First-principles data

When cubic AlPtPdZr (#216) is calculated with r²SCAN, the Zr 4d partial density of states at the Fermi level per eV per Zr atom is 0.89, the Pd 4d partial density of states at the Fermi level per eV per Pd atom is 0.38, the Pt 5d partial density of states at the Fermi level per eV per Pt atom is 0.35 and the Al 3p partial density of states at the Fermi level per eV per Al atom is 0.42.
We ran r²SCAN+rVV10 on Rb3Ag2PdCl9 (P-3m1) and found that its Ag 4d partial density of states at the Fermi level per eV per Ag atom is 0.31, its Pd 4d partial density of states at the Fermi level per eV per Pd atom is 0.41 and its Cl 3p partial density of states at the Fermi level per eV per Cl atom is 0.16.
When hexagonal ordered Ta0.5Nb0.5S2 (#187) is calculated with r²SCAN+rVV10, the Ta 5d partial density of states at the Fermi level per eV per Ta atom is 0.92, the Nb 4d partial density of states at the Fermi level per eV per Nb atom is 0.97 and the S 3p partial density of states at the Fermi level per eV per S atom is 0.13.
We ran r²SCAN on tetragonal Mg2LaSr (#123) and found that its Sr 4d partial density of states at the Fermi level per eV per Sr atom is 0.79, its La 5d partial density of states at the Fermi level per eV per La atom is 1.22 and its La 4f partial density of states at the Fermi level per eV per La atom is 0.15.